r²SCAN predicts that an interstitial H atom (H(i)) in ErCoGa in Pnma, no. 62 (remark: 4f moments left out) has a binding energy for single-H insertion of 0.24 eV, a partial atomic volume of a single added H atom of 0.4 Å^3 and a change in total cell magnetisation on addition of one hydrogen atom of 0.22 μB.

r²SCAN predicts that interstitial H in CaGa4 in I4/mmm (remark: in a cell of 10 atoms) has a binding energy for single-H insertion of -0.68 eV and a partial atomic volume of a single added H atom of 8.4 Å^3.

r²SCAN gives an interstitial H atom (H(i)) in Ba2Zn3Si in Fmmm, no. 69 (remark: in a cell of 12 atoms) a binding energy for single-H insertion of 0.37 eV and a partial atomic volume of a single added H atom of 2.6 Å^3.

r²SCAN gives an interstitial H atom (H(i)) in MoB4 in R-3m, no. 166 a binding energy for single-H insertion of -1.07 eV and a partial atomic volume of a single added H atom of 2.0 Å^3.